Computed values

When Rb3Y3PuO8 (space group R-3m) is calculated with r²SCAN+U, the Pu 5f electron count per atom (filled states) is 4.8, the occupied Pu 5f band centre relative to the VBM is -1.20 eV, the O 2p electron count per atom (filled states) is 5.0 and the occupied O 2p band centre relative to the VBM is -2.46 eV.